DFT results

According to HSE, the Hf–Sc complex (Hf$_\text{Al}$–Sc$_\text{Al}$) in wurtzite aluminium nitride has a charge-state transition level (+1/0) referenced to the VBM of 4.43 eV, a charge-state transition level (+1/0) under the CBM of 1.17 eV, a charge-state transition level (0/-1) referenced to the VBM of 5.19 eV and a charge-state transition level (0/-1) under the CBM of 0.40 eV.
According to r2SCAN with HSE06 band edges, Li substituting for Zn in ordered Cd$_{0.5}$Zn$_{0.5}$S in No. 115 (remark: further charges may be stable) has a charge-state transition level (0/-1) referenced to the VBM of 0.23 eV and a charge-state transition level (0/-1) under the CBM of 2.31 eV.
According to r2SCAN with HSE06 band edges, a Se-site vacancy in ruthenium diselenide (RuSe$_{2}$) in No. 205 has a charge-state transition level (+1/0) referenced to the VBM of 0.76 eV and a charge-state transition level (+1/0) under the CBM of 0.50 eV.
At the HSE level, N substituting for O in lithium scandium oxide (LiScO$_{2}$) in No. 141 shows a charge-state transition level (+3/+2) referenced to the VBM of 0.55 eV, a charge-state transition level (+3/+2) under the CBM of 5.21 eV, a charge-state transition level (+2/0) referenced to the VBM of 1.46 eV, a charge-state transition level (+2/0) under the CBM of 4.30 eV, a charge-state transition level (0/-1) referenced to the VBM of 2.14 eV and a charge-state transition level (0/-1) under the CBM of 3.61 eV.
At the r2SCAN with HSE06 band edges level, Al substituting for Zr in Zr$_{3}$La$_{4}$O$_{12}$ in No. 1 (Wyckoff position 1a (0.72, 0.41, 0.88)) shows a charge-state transition level (0/-1) referenced to the VBM of 1.36 eV and a charge-state transition level (0/-1) under the CBM of 4.11 eV.
At the r2SCAN with HSE06 band edges level, Si substituting for Ga in chalcopyrite copper gallium selenide (remark: further charges may be stable) shows a charge-state transition level (+1/0) referenced to the VBM of 1.34 eV and a charge-state transition level (+1/0) under the CBM of 0.01 eV.
At the HSE level, the C–Ca complex (C$_\text{O}$–Ca$_\text{Hf}$) in monoclinic hafnium dioxide shows a charge-state transition level (0/-1) referenced to the VBM of 3.45 eV, a charge-state transition level (0/-1) under the CBM of 2.24 eV, a charge-state transition level (-1/-3) referenced to the VBM of 3.75 eV, a charge-state transition level (-1/-3) under the CBM of 1.94 eV, a charge-state transition level (-3/-4) referenced to the VBM of 4.08 eV and a charge-state transition level (-3/-4) under the CBM of 1.60 eV.
According to r2SCAN+rVV10 with HSE06 band edges, an O-site vacancy in SnTiO$_{3}$ in No. 11 (Wyckoff position 2e at (0.81, 0.25, 0.33)) has a charge-state transition level (-1/-2) referenced to the VBM of 2.83 eV and a charge-state transition level (-1/-2) under the CBM of 0.26 eV.
According to r²SCAN, the C–vacancy complex (C$_\text{N}$–V$_\text{N}$) in disilicon dinitride oxide (Si$_{2}$N$_{2}$O) in No. 36 (remark: C_N–v_N can rearrange into a lower defect; at or just beyond a band edge in HSE06) has a charge-state transition level (-2/-3) referenced to the VBM of 6.06 eV.
At the HSE level, Cl substituting for S in SrB$_{2}$S$_{4}$ in No. 14 (Wyckoff position 4e at (0.27, 0.01, 0.86)) shows a charge-state transition level (+1/-1) referenced to the VBM of 2.11 eV and a charge-state transition level (+1/-1) under the CBM of 1.71 eV.
At the r2SCAN with HSE06 band edges level, a H interstitial in alpha-phosphorus(V) nitride in No. 15 shows a charge-state transition level (+1/-1) referenced to the VBM of 2.52 eV and a charge-state transition level (+1/-1) under the CBM of 2.54 eV.
At the HSE level, N on O's site in MgO in Fm-3m shows a charge-state transition level (+3/+1) referenced to the VBM of 0.29 eV, a charge-state transition level (+3/+1) under the CBM of 6.25 eV, a charge-state transition level (+1/0) referenced to the VBM of 1.07 eV, a charge-state transition level (+1/0) under the CBM of 5.47 eV, a charge-state transition level (0/-1) referenced to the VBM of 2.45 eV and a charge-state transition level (0/-1) under the CBM of 4.10 eV.